DFT results

| crystal | symmetry | theory | remark | result |
|---|---|---|---|---|
| Ta4AgSe2 (tantalum silver selenide) | I4/mmm, No. 139 | r2SCAN+rVV10 | - | total spin moment per formula unit 0.00 μB |
| SbI3Br2Cl6 | P-1, No. 2 | r2SCAN+rVV10 | - | magnetic moment 0.00 μB per formula unit |
| intermetallic HfMnCuRh | F-43m, No. 216 | DFT-LDA | another spin order may be lower | magnetic moment 3.70 μB/formula unit |
| BaSrCo4O8 (barium strontium cobalt oxide) | P-31m, No. 162 | r2SCAN meta-GGA | not the ground state | net moment per formula unit 16.00 μB |
| FrCoF6 (francium cobalt fluoride) | R-3, No. 148 | HSE06 hybrid DFT | another spin order may be lower | total spin moment 2.0 μB/formula unit |
| Ca2AlVO6 | I41/a | r2SCAN meta-GGA | - | M_tot 0.00 μB per formula unit |
| LiCNi3 | Pm-3m, No. 221 | WC | - | magnetic moment 0.01 μB per formula unit |
| CuV2O6 | P-1 | WC | - | magnetic moment per formula unit 1.00 μB |
| Ga2Se5 (gallium selenide) | C2/m, No. 12 | r2SCAN+D4 | - | magnetic moment per formula unit 0.00 μB |
| NaCuHgHfO4 | P2/c, No. 13 | r2SCAN meta-GGA | - | magnetic moment per formula unit 0.00 μB |
| CoSnCl5F | P1, No. 1 | HSE06 hybrid DFT | another spin order may be lower | total spin moment 3.00 μB/formula unit |
| Cu2NiCrO4 (copper nickel chromium oxide) | P2/m, No. 10 | r2SCAN+U | - | net moment 4.0 μB/formula unit |
| LaIrC2 (lanthanum iridium carbide) | Amm2, No. 38 | r2SCAN meta-GGA | - | total spin moment per formula unit 0.00 μB |
| ZrW2O7 (zirconium tungsten oxide) | C2/c, No. 15 | r2SCAN+rVV10 | the magnetic order is undecided | total spin moment 0.74 μB per formula unit |
| SnB6O4N4 | P1, No. 1 | r2SCAN meta-GGA | - | net magnetic moment 0.00 μB/formula unit |
| intermetallic CoAl5 | P-3m1, No. 164 | v2-sregTM | another spin order may be lower | magnetic moment 0.65 μB/formula unit |